Simulation summary

Sn₃GaAu₄Ba₂ (space group P-4m2, No. 115) by DFT-r2SCAN => number of electrons in occupied 4p states per Ga atom 2.3, barycentre of the filled part of the Ga 4p band referenced to the Fermi energy -2.80 eV, number of electrons in occupied 5s states per Sn atom 1.6, barycentre of the filled part of the Sn 5s band referenced to the Fermi energy -7.33 eV, number of electrons in occupied 5p states per Sn atom 3.2, barycentre of the filled part of the Sn 5p band referenced to the Fermi energy -2.78 eV
PrBS₃ (space group Pna2₁, No. 33) by DFT-HSE06 (remark: 4f levels left out) => calculated smallest direct band-gap energy Eg,dir 3.41 eV
SrLiAsS₃ (space group P2₁/c, No. 14) by r2SCAN shifted to the HSE06 gap => calculated onset energy in excess of the band gap Eg 0.36 eV, direct optical absorption onset E_onset at 10 μm⁻¹ 3.48 eV, optical absorption coefficient for vertical transitions at a wavelength of 589 nm 0.00 per μm, ideal solar cell efficiency for a 0.5 μm thick absorber with direct absorption only 4.2 %
PtCoMnMg (space group F-43m, No. 216), fixed MgMnRhPt cell by DFT-HSE06 => compression modulus 109 GPa
InPtRhMn (space group F-43m, No. 216) by DFT-r2SCAN => lowest Γ-point phonon frequency excluding acoustic modes (imaginary reported as negative) 134.6 cm^-1
Rb2Pd3Se4 (space group Fddd), N on Se's site, in the growth that favours it most by r2SCAN+rVV10 with HSE06 band edges => ΔEf(q = +1) with the Fermi energy at the VBM 3.13 eV, ΔEf(q = 0) with the Fermi energy at the VBM 3.19 eV, ΔEf(q = -1) with the Fermi energy at the VBM 4.18 eV
Zn₁₆PtY₂ (space group R3m, No. 160) by DFT-r2SCAN => C_abs/V of a small sphere in water (400–700 nm) 13 μm²/μm³, C_abs/V of a small sphere in water (700–1350 nm) 4.4 μm²/μm³
FeMnCl₅ (space group C2/c, No. 15) by DFT-HSE06 => magnitude of the largest Mn magnetic moment within atomic spheres 4.40 μ_B, magnitude of the largest Fe magnetic moment within atomic spheres 3.91 μ_B, magnitude of the largest Cl magnetic moment within atomic spheres 0.12 μ_B
FeCuSr₂O₆ (space group Fm-3m, No. 225) by DFT-HSE06 => calculated smallest direct band-gap energy Eg,dir 0.22 eV
NbFr₂Br₅Cl (space group I4mm, No. 107) by r2SCAN+rVV10 => main component Vzz of the EFG tensor at Fr -4.99 ×10²¹ V/m², electric field gradient asymmetry η at the francium nucleus 0.62, main component Vzz of the EFG tensor at Nb 10.4 ×10²¹ V/m², electric field gradient asymmetry η at the niobium nucleus 0.00, magnitude of e²qQ/h at the Nb site 80.5 MHz, frequency of the uppermost Nb NQR line 13.4 MHz
Tm₂Te₅O₁₃ (space group P-1, No. 2) by r2SCAN+rVV10 (remark: 4f levels left out) => band-gap shift per unit pressure -33.0 meV/GPa, calculated band-gap deformation potential dE_g/d ln V 1.64 eV, bulk modulus B 49.8 GPa
VAl₂O₅ (space group Cmcm, No. 63) by r2SCAN+U+rVV10 => calculated bandgap energy 0.74 eV
TiAuTl2 (space group P4/mmm) by DFT-HSE06 (remark: doubtful: it includes the strain energy of another functional's geometry) => formation energy 0.09 eV per atom
galena (lead monosulfide), Crᵢ defect by r2SCAN+rVV10 with HSE06 band edges (remark: further charges may be stable) => unpaired electron number in the q = +3 state 3, unpaired electron number in the q = +2 state 4, unpaired electron number in the q = +1 state 5
TaSrO₃ (space group I4/mcm, No. 140) by DFT-HSE06 => formation energy -2.90 eV per atom
BiCuCa (space group P6₃/mmc, No. 194) by r2SCAN+rVV10 => volume 24.4 Å³ per atom
Al₂GaPt₄Y (space group R-3m, No. 166) by DFT-r2SCAN (remark: metallic, and in good metals electrons carry most of the heat) => B/G 2.33, longitudinal wave speed cL 4.38 km s⁻¹, S-wave velocity VS 2.29 km s⁻¹, mean sound speed 2.56 km s⁻¹, Debye temperature TD 297 K, κ_min 0.76 W/(m·K)
In₂Sr₃O₄Te₂ (space group R-3m, No. 166), fixed Sr₃Bi₂O₄Te₂ cell by r2SCAN+D3(BJ) => DOS within ~0.4 eV of EF 0.281 states/eV per atom
Ba6Pt2As (space group C2/m) by r2SCAN+rVV10 => shear modulus G 6.1 GPa, E-modulus 16.0 GPa, Poisson's ratio σ 0.31, mass per unit volume 5.09 g cm⁻³, bulk modulus B 12.4 GPa, Ranganathan–Ostoja-Starzewski anisotropy index 2.4
Cu(001) on Ta3N5(110) (pseudobrookite structure) by r2SCAN+rVV10 with HSE06 band edges => n-type Schottky barrier height 0.35 eV
ScZnAl2 (space group P4/mmm) by DFT-r2SCAN => ħω_p 5.6 eV, square root of the mean-square Fermi velocity 0.84 ×10⁶ m/s, electron–phonon coupling-weighted log-average phonon energy ħω_log 23 meV, Allen–Dynes root-mean-square phonon frequency ω2 27 meV, electron-phonon coupling constant λ times mean square phonon energy 140 meV², energy below which phonons contribute 50% of the EPC constant λ 24 meV
Sn₂Ca₆NCl (space group Fm-3m, No. 225) by r2SCAN+rVV10 => distance between the nearest calcium and nitrogen atoms 2.34 Å, distance between the nearest calcium and chlorine atoms 2.70 Å, distance between the nearest calcium and tin atoms 3.57 Å
delta-Ni₂Al₃, Pb_Al defect (11-fold site), 1 of 18 replaced by DFT-HSE06 => substitutional energy 1.63 eV
NiRh₅Fe₂ (space group I4/mmm, No. 139) by DFT-r2SCAN (remark: doubtful) => magnetic moment per atom 0.00 μB/atom